GFN1-xTB (tight binding) predicts that NiIr11 (space group #187) has a unit-cell volume (Z = 1) of 182.0 Å³. DFT-r2SCAN predicts that Zn4Cu5Ni2 (space group #12) has a unit-cell volume of 260.9 Å³ and a number of formula units Z of 2. HSE06+D3 gives CuC2NH5I (space group #2) a unit-cell volume of 223.8 Å³ and a number of formula units Z of 2. r2SCAN+rVV10 gives C5H7N3S (space group #14) a unit-cell volume (Z = 4) of 619.5 Å³. r2SCAN+rVV10 predicts that zincblende zinc polonide has a unit-cell volume of 248.6 Å³, a number of atoms in the cell of 8 and a volume per atom of 31.07 Å³. DFT-r2SCAN predicts that Ru2CaSe5 (space group #36) has a unit-cell volume of 3227 Å³ and a number of formula units Z of 20. DFT-r2SCAN predicts that Na3Pt4Ge4 (space group I-43m) has a unit-cell volume (Z = 2) of 445.1 Å³. r2SCAN+U predicts that NpNa2F6 (space group #150) has a unit-cell volume (9 atoms) of 112.5 Å³. r2SCAN+rVV10 predicts that K6I3Br2Cl (space group #12) has a unit-cell volume (Z = 2) of 910.8 Å³ and a volume per atom of 37.95 Å³. DFT-PBEsol predicts that AlIr2TaCa (space group #119) has a unit-cell volume of 189.6 Å³, a number of formula units Z of 2 and a volume per atom of 18.96 Å³. DFT-r2SCAN predicts that Nb5Ta (space group #65) has a unit-cell volume (Z = 2) of 216.4 Å³. rev-vdW-DF2 predicts that Bi2SnSe2Te2 (space group #160) has a unit-cell volume (hexagonal axes) of 655.1 Å³ and a number of formula units Z of 3. DFT-PBEsol gives Y4HfN5 (space group I4/m) a unit-cell volume of 270.9 Å³, a number of formula units Z of 2 and a volume per atom of 13.54 Å³. r2SCAN+rVV10 predicts that LiGeSbSe3 (space group #14) has a unit-cell volume of 563.5 Å³ and a number of formula units Z of 4. DFT-PBEsol gives Sc3SbTe2 (space group #166) a unit-cell volume (hexagonal axes) of 442.3 Å³, a number of formula units Z of 3 and a volume per atom of 24.57 Å³. optB88-vdW gives titanium orthosilicate (space group #82) (remark: doubtful: it relaxed to a cell whose proportions differ from the given one's by over 8%) a unit-cell volume of 206.3 Å³ and a number of formula units Z of 2. SCAN predicts that indium metal (space group #139) has a unit-cell volume of 52.19 Å³ and a number of atoms in the cell of 2. DFT-r2SCAN predicts that Tl2Cr2AsS6 (space group C2/m) has a unit-cell volume (22 atoms) of 490.2 Å³ and a volume per atom of 22.28 Å³. r2SCAN+U predicts that CaFeTiP3O12 (space group #161) has a unit-cell volume (hexagonal axes) of 1385 Å³ and a number of formula units Z of 6. DFT-PBEsol predicts that Hg2Ta3C2 (space group #166) has a unit-cell volume (hexagonal axes, Z = 3) of 309.8 Å³. MACE-MPA-0 (machine-learned potential) predicts that Ca3Al3Ge2NbO14 (space group #150) has a unit-cell volume of 293.0 Å³ and a number of formula units Z of 1. optB86b-vdW predicts that Al3NbTi2 (space group #65) has a unit-cell volume (Z = 2) of 194.1 Å³. SevenNet-0 (machine-learned potential) predicts that PbSnTi4Ta2 (space group #5) has a unit-cell volume (32 atoms) of 593.4 Å³. r2SCAN+rVV10 gives LaY2In3Te6 (space group C2/m) a unit-cell volume (Z = 2) of 823.9 Å³ and a volume per atom of 34.33 Å³.